First-principles data

* Fe2CsSe3 (Cmcm, No. 63): r2SCAN+rVV10 phonon entropy at 50 K 43.8 J/(mol K), phonon entropy at 100 K 100.8 J/(mol K), phonon entropy at 200 K 183.6 J/(mol K), phonon entropy at 298 K 238.8 J/(mol K), phonon entropy at 600 K 340.2 J/(mol K), phonon entropy at 1000 K 415.8 J/(mol K)
* LaMnCuSi2 (I-4m2): r²SCAN hull distance 22 meV/atom, E_coh per atom 4.68 eV/atom, N(E_F) 0.42 per eV per atom, γ_band 4.90 mJ/(mol K²), calculated density 5.83 g/cm3
* SnPd3Ca3 (Cmcm, No. 63): r²SCAN hull distance 36 meV/atom, E_coh per atom 3.85 eV/atom, N(E_F) 0.51 per eV per atom, γ_band 8.47 mJ/(mol K²), calculated density 5.69 g/cm3, formation enthalpy with spin-orbit coupling -0.735 eV/atom
* Gd3AsSe2 (Immm, No. 71): r²SCAN hull distance 0.0 meV/atom, E_coh per atom 5.32 eV/atom, N(E_F) 0.45 per eV per atom, γ_band 6.36 mJ/(mol K²), calculated density 7.81 g/cm3
* Er2Au2In (P4/mbm): r²SCAN (remark: 4f levels left out) hull distance 0.0 meV/atom, N(E_F) 0.55 per eV per atom, γ_band 6.40 mJ/(mol K²), calculated density 12.39 g/cm3, formation enthalpy with spin-orbit coupling -0.939 eV/atom
* a-S-As-Ge (12 at.% As and 8 at.% Ge, balance S): r2SCAN+rVV10 (remark: a learned potential made the glass) vibrational entropy (300 K) 3.92 k_B per atom, phonon zero-point energy 41.7 meV/atom
* Al2Ca2Ge2Te (P3m1, No. 156): r2SCAN, harmonic, at constant volume molar heat capacity at constant volume at 298 K (harmonic, r²SCAN) 162.4 J/(mol K)
* ErHCl (R-3m): r2SCAN+rVV10 phonon entropy at 50 K 7.8 J/(mol K), phonon entropy at 100 K 24.6 J/(mol K), phonon entropy at 200 K 51.9 J/(mol K), phonon entropy at 298 K 71.1 J/(mol K), phonon entropy at 600 K 110.7 J/(mol K), phonon entropy at 1000 K 144.9 J/(mol K)
* RhMoSr2O6 (R-3, No. 148): PBEsol+DMFT electronic heat capacity coefficient 37.78 mJ/(mol K²)
* AlAgY2 (P4/mmm, No. 123): r²SCAN hull distance 10 meV/atom, E_coh per atom 4.07 eV/atom, N(E_F) 0.56 per eV per atom, γ_band 5.24 mJ/(mol K²), calculated density 5.46 g/cm3
* Sr2CaMg3Sn4 (P-4m2): r²SCAN hull distance 93 meV/atom, E_coh per atom 2.91 eV/atom, N(E_F) 0.29 per eV per atom, γ_band 6.8 mJ/(mol K²), calculated density 4.27 g/cm3, formation enthalpy with spin-orbit coupling -0.525 eV/atom
* MoGeSi (Pnma, No. 62): r2SCAN, harmonic, at constant volume molar heat capacity at constant volume at 298 K (harmonic, r²SCAN) 66.6 J/(mol K)